First-principles data

HfTiS4 (C2/m)
functional: r2SCAN+D3(BJ)
cell volume: 247.7 Å³
number of atoms in the cell: 12
volume per atom: 20.64 Å³

HfZrV2Ge2 (I4mm)
functional: GGA-PBEsol
cell volume V: 195.2 Å³
number of atoms in the cell: 12
volume per atom: 16.27 Å³

NaGaSiGeO6 (C2)
functional: MACE-MPA-0 (machine-learned potential)
unit cell volume: 458.9 Å³
number of formula units Z: 4

ilmenite cadmium metatitanate (R-3)
functional: MACE-MPA-0 (machine-learned potential)
conventional cell volume (hexagonal axes): 367.4 Å³
number of formula units Z: 6

Ba2CoSi2O7 (P-421m)
functional: PET-OMat-S (machine-learned potential)
unit-cell volume (Z = 2): 378.5 Å³

HfTiInC (P-3m1)
functional: r²SCAN
volume of the conventional unit cell: 130.8 Å³
number of atoms in the cell: 8

rhenium diboride (ReB2) (Pmmn)
functional: GGA-PBE
unit cell volume (6 atoms): 55.38 Å³

bismuth orthoborate (BiBO3) (P21/c)
functional: r2SCANh
volume of the unit cell (20 atoms): 261.6 Å³
volume per atom: 13.08 Å³

Mg7Be15In2Te24 (P1)
functional: HSEsol
volume of the conventional unit cell: 1236 Å³
number of atoms in the cell: 48

VW2Si6 (C222)
functional: r²SCAN
unit-cell volume: 235.4 Å³
number of atoms in the cell: 18
volume per atom: 13.08 Å³

La3Y3FePb2 (P-62m)
functional: GGA-PBEsol
cell volume: 263.2 Å³
number of atoms in the cell: 9
volume per atom: 29.25 Å³

WMoPt2 (Pmmm)
functional: r²SCAN
unit cell volume: 61.05 Å³
number of formula units Z: 1

Fr2MgS2 (Ibam)
functional: MS-PBEl
volume of the conventional unit cell: 735.5 Å³
number of formula units Z: 4

ordered Cd0.5Zn0.5O (P1)
functional: r²SCAN
cell volume (8 atoms): 111.6 Å³

CdZr2Au3 (P4/mmm)
functional: GGA-PBEsol
unit-cell volume: 112.5 Å³
number of formula units Z: 1

YInCO (P63mc)
functional: SevenNet-l3i5 (machine-learned potential)
unit cell volume: 126.9 Å³
number of atoms in the cell: 8